Simulation summary

DFT-r2SCAN gives NdMn<sub>12</sub> [I-4m2] a CIELAB lightness of 74, a CIELAB red-green coordinate a* of 2, a CIELAB b* (+ yellow, − blue) of 1 and a chroma (C*<sub>ab</sub>) of 2.
DFT-r2SCAN predicts that Cu<sub>3</sub>ScO<sub>6</sub> [Cmmm] has a largest local moment of 0.92 μB, a magnetic polarization J of 0.00 T and an energy of the lowest non-ferromagnetic order relative to the ferromagnetic state of -66 meV per magnetic atom.